Calculated properties

According to r2SCAN and PBEsol+U, FeZr2S4 (space group Cm) (remark: signs depend on the cell's orientation) has an e31 component of the piezoelectric stress tensor of -0.18 C/m2, an e32 component of the piezoelectric stress tensor of 0.22 C/m2, an e33 component of the piezoelectric stress tensor of 0.69 C/m2 and an e35 component of the piezoelectric stress tensor of -0.25 C/m2. According to r²SCAN, ordered CuIn0.75Al0.25Se2 (space group P1) (remark: signs depend on the cell's orientation) has an e31 component of the piezoelectric stress tensor of 0.00 C/m2, an e32 component of the piezoelectric stress tensor of 0.01 C/m2, an e33 component of the piezoelectric stress tensor of 0.00 C/m2, an e34 component of the piezoelectric stress tensor of 0.00 C/m2, an e35 component of the piezoelectric stress tensor of 0.09 C/m2 and an e36 component of the piezoelectric stress tensor of -0.05 C/m2. At the r2SCAN+U and HSE06 level, VO2 (space group P1) (remark: signs depend on the cell's orientation) shows an e31 component of the piezoelectric stress tensor of -0.01 C/m2, an e32 component of the piezoelectric stress tensor of 0.13 C/m2, an e33 component of the piezoelectric stress tensor of 0.02 C/m2, an e34 component of the piezoelectric stress tensor of 0.28 C/m2, an e35 component of the piezoelectric stress tensor of -0.54 C/m2 and an e36 component of the piezoelectric stress tensor of 0.48 C/m2. At the PBEsol+U level, CrSnRuO6 (space group P42nm) (remark: signs depend on the cell's orientation) shows an e15 component of the piezoelectric stress tensor of 0.23 C/m2, an e31 component of the piezoelectric stress tensor of 0.32 C/m2 and an e33 component of the piezoelectric stress tensor of 0.06 C/m2. At the r²SCAN level, SrGe6N8 (space group Imm2) (remark: signs depend on the cell's orientation) shows an e15 component of the piezoelectric stress tensor of -1.45 C/m2, an e24 component of the piezoelectric stress tensor of 0.06 C/m2, an e31 component of the piezoelectric stress tensor of -1.10 C/m2, an e32 component of the piezoelectric stress tensor of -0.11 C/m2 and an e33 component of the piezoelectric stress tensor of -1.36 C/m2. At the r2SCAN+U and HSE06 level, Zn3CoAl8O16 (space group P-4m2) (remark: signs depend on the cell's orientation) shows an e15 component of the piezoelectric stress tensor of -0.01 C/m2 and an e31 component of the piezoelectric stress tensor of -0.01 C/m2. According to r2SCAN+rVV10 and r2SCAN, HgCd2Te3 (space group Cmc21) (remark: signs depend on the cell's orientation) has an e15 component of the piezoelectric stress tensor of -0.08 C/m2, an e24 component of the piezoelectric stress tensor of -0.08 C/m2, an e31 component of the piezoelectric stress tensor of -0.12 C/m2, an e32 component of the piezoelectric stress tensor of -0.10 C/m2 and an e33 component of the piezoelectric stress tensor of 0.09 C/m2. At the r2SCAN+rVV10 and r2SCAN level, CuH10C10P2O2I (space group C2) (remark: signs depend on the cell's orientation) shows an e34 component of the piezoelectric stress tensor of -0.02 C/m2 and an e36 component of the piezoelectric stress tensor of 0.02 C/m2.